CuMoTeO$_{6}$ (No. 18) was studied in r²SCAN+rVV10, where its unit cell volume equals 229.9 Å³ and its number of formula units Z equals 2.
Within GGA-PBEsol, Hf$_{2}$Ti$_{4}$Os$_{5}$Hg (No. 123) is found to have a unit cell volume (12 atoms) of 189.4 Å³.
Ho$_{2}$Fe$_{6}$BC$_{3}$ (No. 187) was studied in PET-OMat-S (machine-learned potential), where its volume of the conventional unit cell equals 124.5 Å³ and its number of atoms in the cell equals 12.
YScGaSbO7 (Ima2) was studied in r²SCAN, where its unit cell volume (44 atoms) equals 510.0 Å³.
Within HSE06, Na$_{4}$Be$_{4}$AsP$_{3}$ (No. 44) is found to have a volume of the conventional unit cell (24 atoms) of 419.7 Å³.
LaAu (No. 63) was studied in r²SCAN, where its cell volume V equals 221.8 Å³, its number of atoms in the cell equals 8 and its volume per atom equals 27.73 Å³.
Within r²SCAN, Pt$_{2}$FeSi (No. 69) is found to have a cell volume V (Z = 8) of 443.3 Å³.
Within SevenNet-l3i5 (machine-learned potential), PtPd (No. 59) is found to have a cell volume of 62.07 Å³ and a number of atoms in the cell of 4.
Within PET-OMAD-S (machine-learned potential), Ag2InN2I (I-4m2) is found to have a unit-cell volume of 205.4 Å³ and a number of formula units Z of 2.
Within LDA, Cs$_{2}$TaCl$_{6}$ (No. 164) is found to have a unit cell volume of 235.6 Å³, a number of formula units Z of 1 and a volume per atom of 26.18 Å³.
Ti$_{7}$Ru (No. 139) was studied in r²SCAN+SOC, where its unit cell volume equals 261.7 Å³ and its number of formula units Z equals 2.
Within GGA-PBEsol, Pb$_{2}$ZrTiO$_{6}$ (No. 123) is found to have a unit cell volume of 131.7 Å³ and a number of atoms in the cell of 10.
Within PET-OMat-S+D3(BJ) (machine-learned potential), defect chalcopyrite ZnAl$_{2}$Se$_{4}$ is found to have a conventional cell volume (Z = 2) of 329.9 Å³.
Mg$_{3}$Sc$_{2}$O$_{6}$ (No. 160) was studied in r²SCAN, where its unit cell volume (hexagonal axes, 33 atoms) equals 400.3 Å³.
Within r²SCAN, Sc$_{8}$Fe$_{2}$Au (No. 12) is found to have a volume of the unit cell (Z = 2) of 462.9 Å³.
ZnHgSSe (No. 156) was studied in MACE-MPA-0 (machine-learned potential), where its cell volume V equals 101.4 Å³ and its number of atoms in the cell equals 4.
Within rVV10, Cu$_{2}$SbPS$_{8}$ (No. 5) is found to have a unit cell volume (24 atoms) of 594.4 Å³.
Within r²SCAN, SnSi$_{3}$CGe$_{3}$ (No. 6) is found to have a volume of the conventional unit cell of 161.1 Å³ and a number of atoms in the cell of 8.
Within r²SCAN+D3(BJ), Cd$_{3}$Br$_{4}$Cl$_{2}$ (No. 2) is found to have a unit-cell volume of 249.1 Å³ and a number of atoms in the cell of 9.
Sr$_{3}$Ca$_{2}$As$_{3}$ (No. 193) was studied in r²SCANh, where its volume of the unit cell (Z = 2) equals 469.9 Å³ and its volume per atom equals 29.37 Å³.
Within r²SCAN, ordered Al$_{0.5}$Ga$_{0.5}$N (No. 65) is found to have a cell volume (16 atoms) of 181.7 Å³.
Mg$_{15}$PbSn$_{16}$P$_{32}$ (No. 82) was studied in r²SCANh, where its unit cell volume equals 3222 Å³ and its number of formula units Z equals 2.
Within PET-MAD-S 1.6 (machine-learned potential), Ag2Te (F-43m) is found to have a unit cell volume of 288.5 Å³, a number of atoms in the cell of 12 and a volume per atom of 24.04 Å³.
Li$_{6}$FeF$_{8}$ (No. 71) was studied in r²SCAN+U, where its unit cell volume equals 276.0 Å³ and its number of atoms in the cell equals 30.